Calculated properties

With r²SCAN, we obtain for zinc-blende cadmium sulphide [F$\bar{4}$3m] a conventional cell volume of 203.6 Å³ and a number of formula units Z of 4. With HSE, we obtain for GeSi [P3m1] a unit cell volume of 213.7 Å³, a number of formula units Z of 5 and a volume per atom of 21.37 Å³. Calculations on Hf$_{4}$NiPt$_{3}$ [Pm] with r²SCAN yield a cell volume V of 144.5 Å³ and a number of formula units Z of 1. Calculations on N$_{4}$ZnZr$_{8}$ [I4/m] with r²SCAN yield a conventional cell volume of 421.5 Å³ and a number of atoms in the cell of 26.